We ran SCAN+rVV10 on Ti3SO5 (P31m) and found that its conventional cell volume is 127.6 Å³, its number of atoms in the cell is 9 and its volume per atom is 14.18 Å³.
When Al2SnIBr5 (P1) is calculated with PET-OMAD-S+D3(BJ) (machine-learned potential), the cell volume V (9 atoms) is 271.5 Å³.
We ran PBE+D3(BJ) on LuAgH2F2 (R3m) and found that its unit cell volume (hexagonal axes) is 253.0 Å³, its number of atoms in the cell is 18 and its volume per atom is 14.05 Å³.
We ran PBEsol on BaCdPt2Ga (I-4m2) (remark: doubtful: it relaxed to a cell whose proportions differ from the given one's by over 8%) and found that its cell volume V is 219.5 Å³, its number of atoms in the cell is 10 and its volume per atom is 21.95 Å³.
We ran r²SCAN on lithium tantalate (P-1) and found that its unit cell volume is 116.2 Å³ and its number of atoms in the cell is 10.
When LaMgPd2 (Fm-3m) is calculated with r²SCAN+rVV10, the unit cell volume is 333.8 Å³ and the number of atoms in the cell is 16.
When CaIrZn11 (C2/m) is calculated with r²SCAN, the volume of the conventional unit cell is 400.4 Å³ and the number of formula units Z is 2.
We ran r²SCAN on Mn2FeAl (Imm2) and found that its cell volume (Z = 2) is 103.6 Å³.
We ran r²SCAN+rVV10 on Ba2AgGaS4 (P2_1/c) and found that its unit-cell volume is 815.0 Å³ and its number of atoms in the cell is 32.
When Pb2HfNbO6 (P4mm) is calculated with MACE-MPA-0 (machine-learned potential), the unit-cell volume (10 atoms) is 145.5 Å³ and the volume per atom is 14.55 Å³.
We ran PBE on Mg3Au (P6_3/mmc) and found that its unit cell volume is 164.0 Å³, its number of formula units Z is 2 and its volume per atom is 20.50 Å³.
We ran r²SCAN on TaMn3Ni12 (Im-3m) and found that its volume of the unit cell is 365.1 Å³, its number of atoms in the cell is 32 and its volume per atom is 11.41 Å³.
When Sr4CoMoO8 (Cmmm) is calculated with PBE+U, the conventional cell volume is 401.2 Å³, the number of formula units Z is 2 and the volume per atom is 14.33 Å³.
We ran PET-OMat-S (machine-learned potential) on La2AgAuIn4 (Amm2) and found that its volume of the unit cell is 406.1 Å³ and its number of atoms in the cell is 16.
We ran PBEsol on CaPdAuSi2 (F222) and found that its unit cell volume (20 atoms) is 355.3 Å³.
We ran MACE-MPA-0 (machine-learned potential) on Ba4Sr6NiPd (Pmmm) and found that its volume of the conventional unit cell (12 atoms) is 592.9 Å³ and its volume per atom is 49.41 Å³.